DFT results

1. C17H11Cl2N3O (P-1): r2SCAN+rVV10 electric field gradient V_zz at O -17.6 ×10²¹ V/m², asymmetry parameter of the electric field gradient at O 0.17, absolute value of eQV_zz/h at the oxygen nucleus 10.9 MHz, highest zero-field quadrupole resonance frequency of the O nuclei 3.25 MHz
2. Y₄Mg₃Co (P4/mmm, tetragonal): DFT-r2SCAN electric field gradient V_zz at Co -0.67 ×10²¹ V/m², asymmetry parameter of the electric field gradient at Co 0.00, absolute value of eQV_zz/h at the cobalt nucleus 6.82 MHz, highest zero-field quadrupole resonance frequency of the Co nuclei 1.46 MHz
3. KLiInBr₃ (P2₁/m, monoclinic): r2SCAN+rVV10 electric field gradient V_zz at K 0.72 ×10²¹ V/m², asymmetry parameter of the electric field gradient at K 0.60, absolute value of eQV_zz/h at the potassium nucleus 1.05 MHz, highest zero-field quadrupole resonance frequency of the K nuclei 0.558 MHz, electric field gradient V_zz at Li 0.048 ×10²¹ V/m², asymmetry parameter of the electric field gradient at Li 0.71
4. La2Ni3ZnGa4 (P-4m2): DFT-r2SCAN electric field gradient V_zz at La 6.32 ×10²¹ V/m², asymmetry parameter of the electric field gradient at La 0.03, absolute value of eQV_zz/h at the lanthanum nucleus 31.5 MHz, highest zero-field quadrupole resonance frequency of the La nuclei 6.74 MHz, electric field gradient V_zz at Zn -0.76 ×10²¹ V/m², asymmetry parameter of the electric field gradient at Zn 0.00
5. W₃Al₂Si₄ (C2, monoclinic): DFT-r2SCAN electric field gradient V_zz at Al -1.57 ×10²¹ V/m², asymmetry parameter of the electric field gradient at Al 0.42, absolute value of eQV_zz/h at the aluminum nucleus 5.58 MHz, highest zero-field quadrupole resonance frequency of the Al nuclei 1.62 MHz
6. Sc3FeSi3 (C2/m): DFT-r2SCAN electric field gradient V_zz at Fe 2.91 ×10²¹ V/m², asymmetry parameter of the electric field gradient at Fe 0.04
7. RbBa₃TaO₆ (R-3c, rhombohedral): DFT-r2SCAN electric field gradient V_zz at O -1.15 ×10²¹ V/m², asymmetry parameter of the electric field gradient at O 0.75, absolute value of eQV_zz/h at the oxygen nucleus 0.712 MHz, highest zero-field quadrupole resonance frequency of the O nuclei 0.196 MHz
8. Nb₃Rh₂Ir₃ (Immm, orthorhombic): DFT-r2SCAN electric field gradient V_zz at Rh -1.31 ×10²¹ V/m²